First-principles data

Crystal & Symmetry & Functional & Result \\
\hline
monoclinic Ti2NbMoS8 & No. 12 & DFT (PBEsol) & unit-cell volume (24 atoms) 433.1 Å³; volume per atom 18.05 Å³ \\
Sr3Co2O6 & C2/m & hybrid DFT (HSE06) & volume of the unit cell (Z = 2) 298.5 Å³; volume per atom 13.57 Å³ \\
rhombohedral Sr4SSe3 & No. 166 & DFT (PBE) & unit cell volume (hexagonal axes) 729.2 Å³; number of formula units Z 3; volume per atom 30.38 Å³ \\
hexagonal GdFe4C & No. 191 & PBE+U & cell volume (12 atoms) 152.8 Å³; volume per atom 12.73 Å³ \\
orthorhombic YLiS2O8 & No. 38 & DFT (LDA) & cell volume (Z = 2) 268.6 Å³ \\
CSi7 & Cm & DFT (PBEsol) & volume of the conventional unit cell (16 atoms) 274.8 Å³ \\
monoclinic La3AlO6 & No. 8 & DFT (PBEsol) & volume of the unit cell 285.2 Å³; number of formula units Z 2 \\
tetragonal TaP (tantalum phosphide) & No. 109 & DFT (LDA) & unit cell volume 121.2 Å³; number of formula units Z 4; volume per atom 15.15 Å³ \\